Calculated properties

* cubic Mg3Ga intermetallic in Pm-3m, cubic: optB88-vdW unit cell volume 83.32 Å³, number of formula units Z 1, volume per atom 20.83 Å³
* TiMn2 Laves phase: MACE-MPA-0 (machine-learned potential) cell volume 152.1 Å³, number of formula units Z 4